First-principles data

- Ti8N7 [Fmmm]: r2SCAN meta-GGA rigidity modulus 172 GPa, modulus of elasticity 424 GPa